Computed values

Within r2SCAN+D3(BJ), C6H6S6 in P21/c (at 3 GPa) is found to have a conduction-band effective mass of 1.38 m₀.
ordered Ba₁.₅Sr₀.₅GeO₄ in Amm2, no. 38 (sheared by +4.5% between the [100] and [010] axes) was studied in BEEF-vdW, where its conduction-band effective mass equals 0.43 m₀.
Within HSE06+D3(BJ), Sn₂GeSe₆ in R3̄, no. 148 is found to have a conduction-band effective mass of 0.27 m₀.
MgAl3SiO6(BO3) in Pnma was studied in DFT-r2SCAN, where its conduction-band effective mass equals 0.51 m₀.